r²SCAN predicts that hexagonal Zr₅CoSb₃ in P6₃/mcm has a largest atomic moment of 1.39 μB, a magnetisation of 0.00 T, a size of the spin polarisation at Fermi level of 0.00 % and a lead of parallel spins over the best other order of -5 meV per magnetic atom.
r²SCAN predicts that tetragonal CaPdBN in P4/nmm has a reflectance (450 nm) of 33 %, a reflectance (550 nm) of 32 %, a reflectance (633 nm) of 34 % and a reflectance (650 nm) of 34 %.
r2SCAN+rVV10 gives orthorhombic Sr₅As₂OSe in Cmc2₁ (remark: without LO-TO splitting) a highest zone-center phonon frequency of 404 cm-1.
r²SCAN gives orthorhombic Mg₃SeS₂ in Immm (300 K) a lattice thermal conductivity of 6.2 W/(m K), an isotopically pure lattice thermal conductivity of 6.3 W/(m K), a lattice thermal conductivity in 100 nm grains of 3.7 W/(m K), a lattice thermal diffusivity of 3.0 mm²/s, an isochoric heat capacity of 2.05 MJ/(m³ K) and a heat capacity weighted anharmonic linewidth percent of frequency of 2.2.
r2SCAN+rVV10 gives tetragonal La₄BiSe₃ in I4/mmm a colour CIELAB (L*) of 54, a colour CIELAB (a*) of -1, a colour CIELAB (b*) of -1 and a colour CIELAB (C*) of 2.
r²SCAN predicts that orthorhombic Li₇B₁₈Cl in Amm2 has a field gradient Vzz (Cl) of 2.71 ×10²¹ V/m², a field gradient's asymmetry (Cl) of 0.18, a quadrupole coupling size (Cl) of 5.35 MHz and a highest NQR line (Cl) of 2.69 MHz.
SevenNet-0 (machine-learned potential) predicts that trigonal Mg₂HgZnTe₄ in P3m1 has a formation energy of -0.61 eV/atom.
r²SCAN gives ErPdSi in Pmmn a reflectance (450 nm) of 48 %, a reflectance (550 nm) of 47 %, a reflectance (633 nm) of 47 % and a reflectance (650 nm) of 48 %.
r2SCAN with spin–orbit coupling gives electrons in LaTaO4 in I41/a a Seebeck coefficient at 300 K (doping 1e+18 per cm³) of -748 μV/K, a Seebeck coefficient at 300 K (doping 1e+19 per cm³) of -550 μV/K, a Seebeck coefficient at 300 K (doping 1e+20 per cm³) of -352 μV/K and a Seebeck coefficient at 300 K (doping 1e+21 per cm³) of -156 μV/K.
r²SCAN predicts that rhombohedral Ca₂Au₉Bi in R3̄m has a wavelength (dip in reflectance) of 540 nm and a reflectance (dip in reflectance) of 56 %.
r²SCAN predicts that Rb2Al2Sb2O7 in P-3m1 has a shear modulus of 26.2 GPa, a Young's modulus of 67.1 GPa, a Poisson ratio of 0.28, a density of 4.10 g/cm³, a hydrostatic bulk modulus of 43.8 GPa and a universal anisotropy index of 2.6.
r²SCAN gives tetragonal Ti₂CO in P4/mmm (remark: without LO-TO splitting) a highest zone-center phonon frequency of 577 cm-1.
r2SCAN+rVV10 gives argon(100) grown on strontium oxide (100) a work of separation of 0.150 J/m², a shortest distance across of 3.45 Å and an interface dipole of -0.373 eV.
r²SCAN predicts that monoclinic Pb₃(PO₄)₂ in C2/c has an electron Frohlich coupling of 3.43, an electron polaron binding of 152 meV, an electron polaron mass of 1.6 m_e, a hole Frohlich coupling of 5.26, a hole polaron binding of 239 meV and a mean longitudinal polar phonon of 42 meV.
r2SCAN+rVV10 shifted to the HSE06 gap predicts that monoclinic Nb₃Se₅Cl₇ in P2₁/m has a refractive index at 589 nm (nearly perpendicular to the bc plane) of 2.51, a refractive index at 589 nm (at 7° from c) of 2.75 and a refractive index at 589 nm (along b) of 2.79.
r2SCAN, at 300 K with vibrations gives cubic Sr₆Mg₂₃In in Fm3̄m a volume at 300 K with vibrations by r2SCAN of 28.77 Å³ per atom.
r2SCAN+rVV10 gives tetragonal AgCuPSe₄ in I4̄ a shear modulus of 6.7 GPa, a Young's modulus of 18.8 GPa, a Poisson ratio of 0.41, a density of 5.06 g/cm³, a hydrostatic bulk modulus of 34.1 GPa and a universal anisotropy index of 2.8.
r²SCAN gives tetragonal Cs₂N₃Br in P4/mbm a lattice constant a of 6.354 Å and a lattice constant c of 8.279 Å.
r²SCAN gives monoclinic WNb₅ in C2/m a lowest optical phonon at the zone centre (negative if imaginary) of 129.6 cm⁻¹.
r²SCAN predicts that orthorhombic Y₄CoPt₃ in Pmm2 (remark: metallic, and in good metals electrons carry most of the heat) has a bulk over shear modulus of 3.41, a longitudinal sound speed of 3.73 km/s, a transverse sound speed of 1.71 km/s, a mean sound speed of 1.93 km/s, a Debye temperature of 205 K and a minimum lattice thermal conductivity of 0.51 W/(m K).
GGA-PBEsol gives rhombohedral Zr₂Cu₃In₂ in R3̄m a volume of 18.0 Å³/atom.
HSE predicts that tetragonal ThPt₂Si₂ in P4/nmm has a calculated band gap of 0.00 eV.
r²SCAN predicts that LaIrIn5 in P4/mmm has a zero point swelling of 0.31 % of volume, a volume at 300 K of 24.52 Å³/atom, a density at 300 K of 8.76 g/cm³, a static bulk modulus of 77 GPa, a bulk modulus at 0 K of 76 GPa and a bulk modulus at 300 K of 73 GPa.
r²SCAN gives orthorhombic Dy₂Ni₂In in Cmmm a reflectance (450 nm) of 49 %, a reflectance (550 nm) of 52 %, a reflectance (633 nm) of 58 % and a reflectance (650 nm) of 59 %.